compound & symmetry & case & theory & remark & result \\
\hline
LiInS2 & Pna21 & - & DFT (r2SCAN) & - & shear modulus μ 18 GPa; Young's modulus E 46 GPa \\
La2AuZn2 & C2/m & - & DFT (r2SCAN) & - & La 5d partial density of states at the Fermi level per eV per La atom 1.03; La 4f partial density of states at the Fermi level per eV per La atom 0.13; Au 5d partial density of states at the Fermi level per eV per Au atom 0.063; Zn 3d partial density of states at the Fermi level per eV per Zn atom 0.009 \\
TlPb$_2$Cl$_5$ & #14 & - & r2SCAN+rVV10 & - & conduction-band density-of-states effective mass 1.1 m₀; CB effective density of states at 300 K 2.9e+19 cm^-3; energy separation between the two lowest conduction bands 0.08 eV; m$_h$* 1.7 m₀; hole DOS effective mass 1.6 m₀; VB effective density of states at 300 K 5e+19 cm^-3 \\
Mg4Pd2SnGe & P-6m2 & - & DFT (PBEsol) & - & lowest Γ-point phonon frequency excluding acoustic modes (imaginary reported as negative) 55.34 cm⁻¹ \\
Mo2Rh & Fd-3m & - & HISS & - & lowest Γ-point phonon frequency excluding acoustic modes (imaginary reported as negative) 61.50 cm⁻¹ \\
SrBiO2Br & Cmcm & self-trapped hole & DFT (r2SCAN) & - & trapping energy 0.29 eV; energy level above the valence band maximum 0.83 eV; energy cost of the lattice distortion 0.54 eV \\
CaYAl$_4$ & #216 & - & DFT (r2SCAN) & - & elastic stiffness constant C$_{11}$ 154 GPa; elastic stiffness constant C$_{12}$ 32.2 GPa; elastic stiffness constant C$_{44}$ 52.9 GPa \\
ScZrN & P3m1 & - & DFT (r2SCAN) & - & real dielectric function ε$_1$(633 nm) 2.0; imaginary permittivity ε″ at 633 nm 14 \\
Ca$_2$Pt$_3$AuZn$_4$ & #115 & - & DFT (r2SCAN) & - & plasma frequency 4.76 eV; rms band velocity at the Fermi level 7.09 ×10⁵ m/s; electrical resistivity times electron MFP 16.3 ×10⁻¹⁶ Ω m²; minimum plasma frequency 4.70 eV; maximum plasma frequency 4.79 eV; resistivity–mean free path product along the best axis 15.9 ×10⁻¹⁶ Ω m² \\
interface between PdTi and amorphous HfO$_2$ & - & - & DFT (r2SCAN) & a learned potential made the glass & separated-electrode WF 3.747 eV; W$_{sep}$ (unrelaxed) 3.085 J/m^2 \\
MgFe$_3$Pd$_{12}$ & #123 & - & DFT (r2SCAN) & - & mean atomic volume 15 Å³/atom \\
CuPdF$_4$ & #14 & - & DFT (r2SCAN) & the magnetic order is undecided & net magnetic moment μ 0.2 μ_B/atom \\
Ba$_2$LaBiO$_6$ & #225 & - & r2SCAN shifted to the HSE06 gap & - & direct absorption onset at α = 10 μm⁻¹ 4.67 eV; direct contribution to the absorption coefficient at 589 nm 0.00 per μm; maximum theoretical PV efficiency for a 0.5-micrometer-thick absorber (direct absorption only) 0.0 % \\
Ag$_5$Te$_2$Se & #15 & - & r2SCAN+rVV10 & - & ρ 7.20 g/cm³ \\
CsKCd2SPo2 & Cm & +2.4% biaxial strain in the (001) plane & DFT (PBEsol) & - & lowest Γ-point phonon frequency excluding acoustic modes (imaginary reported as negative) 38.67 cm⁻¹ \\
Ni$_7$InAs$_2$ & #139 & - & DFT (r2SCAN) & - & λ × mean-squared phonon energy 80.6 meV²; r2SCAN logarithmically averaged phonon energy ħω_log, with the spin-orbit coupling correction if any 12.0 meV \\